{"formula": "In2AsP", "sg": "P-4m2, No. 115", "xc": "derived from HSE06, and from the study of doping limits (r2SCAN+rVV10, against HSE06's band edges)", "span between the two doping limits [eV]": 2.45}